{"compound": "CaCd₂Sb₂", "space_group": "P-3m1", "method": "DFT-PBEsol", "frequency of the lowest Γ-point optical mode (negative values denote imaginary frequencies) [cm-1]": 43.58, "αV/3 (300 K) [10⁻⁶/K]": 15.76, "linear thermal expansion coefficient perpendicular to the c axis at room temperature [10⁻⁶/K]": 13.16, "linear expansion coefficient α∥c at room temperature [10⁻⁶/K]": 20.97, "mode-averaged Grüneisen parameter at room temperature": 1.464, "isobaric heat capacity Cp at room temperature [J/(mol K)]": 124.20}
{"compound": "L11 PtCu", "space_group": "R-3m", "method": "r2SCAN with the coupling to phonons", "linear specific heat coefficient at the r2SCAN level [mJ/(mol K²)]": 2.03, "expt.": "PtCu (Fm-3m): Sommerfeld coefficient 1.65 mJ/(mol K²) (disordered)"}
{"compound": "Sn₃Se₂Te", "space_group": "P-3m1", "method": "DFT-PBEsol", "S_298.15 [J/(mol K)]": 290.34}
{"compound": "TiVC₂", "space_group": "P4/mmm", "method": "PET-OMAD-S (machine-learned potential)", "S_298.15 [J/(mol K)]": 54.60}
{"compound": "ScOsH₃", "space_group": "Cmcm", "system": "element: H", "method": "PET-OMat, harmonic (on a structure that the potential relaxed and DFT didn't)", "ω_upper/ω_lower of the lowest phonon gap (MLIP, 1 if none)": 1.72, "MLIP zero-point energy E_ZPE [meV/atom]": 128.7, "vibrational entropy at 298 K by a learned potential [J/(mol K)]": 80.0, "constant-volume heat capacity CV at 298 K (MLIP, harmonic approximation) [J/(mol K)]": 68.5, "centroid of the H partial VDOS from a machine-learned force field (MLFF) [cm-1]": 1051, "one-dimensional root-mean-square displacement of hydrogen at 298 K (MLIP) [Å]": 0.158}
{"compound": "delafossite YCuO2", "space_group": "R-3m", "method": "DFT-PBEsol", "frequency of the lowest Γ-point optical mode (negative values denote imaginary frequencies) [cm-1]": 123.6, "mode-averaged Grüneisen parameter at room temperature": 0.214, "isobaric heat capacity Cp at room temperature [J/(mol K)]": 81.20, "S_298.15 [J/(mol K)]": 98.72}
{"compound": "NiAs-type nickel bismuthide (NiBi)", "space_group": "P6₃/mmc", "method": "DFT-PBEsol", "frequency of the lowest Γ-point optical mode (negative values denote imaginary frequencies) [cm-1]": 96.64, "αV/3 (300 K) [10⁻⁶/K]": 13.55, "mode-averaged Grüneisen parameter at room temperature": 1.984, "isobaric heat capacity Cp at room temperature [J/(mol K)]": 50.40, "S_298.15 [J/(mol K)]": 82.84, "expt.": "standard entropy 88.3 J/(mol K) (hexagonal, 298 K)"}
{"compound": "CsRbNa₂(O₂)₂", "space_group": "P-3m1", "system": "temperature: 300", "method": "self-consistent phonons (a learned potential corrected by PBEsol, on DFT's structure as the potential relaxed it when warm)", "lattice vibrational contribution to the free energy at room temperature within SCPH on a PBEsol-corrected potential [meV/atom]": -11.9, "S_vib(300 K) from SCPH with a PBEsol-corrected MLIP [J/(mol K)]": 255.2, "T_min for dynamical stability (SCPH, PBEsol-corrected MLIP) [K]": 0.0}
{"compound": "NaCuTe", "space_group": "P63/mmc", "system": "element: Na", "method": "PET-MAD, harmonic (on a structure that the potential relaxed and DFT didn't)", "ω_upper/ω_lower of the lowest phonon gap (MLIP, 1 if none)": 1, "MLIP zero-point energy E_ZPE [meV/atom]": 21.5, "vibrational entropy at 298 K by a learned potential [J/(mol K)]": 128.7, "constant-volume heat capacity CV at 298 K (MLIP, harmonic approximation) [J/(mol K)]": 72.6, "centroid of the Na partial VDOS from a machine-learned force field (MLFF) [cm-1]": 127, "one-dimensional root-mean-square displacement of sodium at 298 K (MLIP) [Å]": 0.161}
{"compound": "L10 PtZn", "space_group": "P4/mmm", "method": "DFT-PBEsol", "frequency of the lowest Γ-point optical mode (negative values denote imaginary frequencies) [cm-1]": 159.6, "αV/3 (300 K) [10⁻⁶/K]": 10.92, "mode-averaged Grüneisen parameter at room temperature": 2.337, "isobaric heat capacity Cp at room temperature [J/(mol K)]": 49.24, "S_298.15 [J/(mol K)]": 74.80}
{"compound": "TlSe-type thallium indium ditelluride (TlInTe2)", "space_group": "I4/mcm", "method": "PET-OMAD-S (machine-learned potential)", "frequency of the lowest Γ-point optical mode (negative values denote imaginary frequencies) [cm-1]": 22.23, "αV/3 (300 K) [10⁻⁶/K]": 29.47, "linear thermal expansion coefficient perpendicular to the c axis at room temperature [10⁻⁶/K]": 32.85, "linear expansion coefficient α∥c at room temperature [10⁻⁶/K]": 22.71, "mode-averaged Grüneisen parameter at room temperature": 1.589, "isobaric heat capacity Cp at room temperature [J/(mol K)]": 102.28}
{"compound": "LiNdSe₂", "space_group": "R-3m", "system": "element: Li", "method": "PBEsol, harmonic", "ratio of upper to lower edge frequency of the lowest phonon band gap (PBEsol, 1 if no gap)": 1, "harmonic ZPVE at the GGA-PBEsol level [meV/atom]": 25.3, "PBEsol vibrational entropy S_vib at 298 K [J/(mol K)]": 152.8, "average Li vibrational frequency (PBEsol) [cm-1]": 184, "average force constant of the Li atoms from DFT-PBEsol [N/m]": 14, "Li RMS thermal displacement per Cartesian direction at 0 K from PBEsol [Å]": 0.118}